First-principles data

Crystal & Symmetry & Functional & Remark & net magnetic moment μ [μ_B/atom] \\
\hline
Fe3LiO6 & P-31m, no. 162 & r²SCAN+U & the magnetic order is undecided & 0.00 \\
Si7AsH7 & P1, no. 1 & r²SCAN+rVV10 & - & 0.00 \\
MgCaCs2F6 & Fm-3m, no. 225 & r²SCAN+rVV10 & - & 0.00 \\
TaC & P63/mmc & r2SCAN meta-GGA & - & 0.00 \\
MnNi2LiO4 & C2/c, no. 15 & r²SCAN+U & - & 0.00 \\
Sn2GaCuEu2 & P3m1, no. 156 & r²SCAN+rVV10 & the magnetic order is undecided & 2.34 \\
ErLaO3 & Pnma, no. 62 & DFT (PBE) & 4f moments left out & 0.00 \\
K5AgBi2 & R-3m & r²SCAN+rVV10 & - & 0.00 \\
Ni2NdAs2 & P4/nmm, no. 129 & r2SCAN meta-GGA & 4f moments left out & 0.00 \\
Ba2TlNaTe4 & I-42m, no. 121 & r²SCAN+rVV10 & - & 0.00 \\
V2O11S2 & P2_1/c, no. 14 & r2SCAN meta-GGA & - & 0.00 \\
caesium cadmium nitrite & R3, no. 146 & HSE06 hybrid DFT & - & 0.00 \\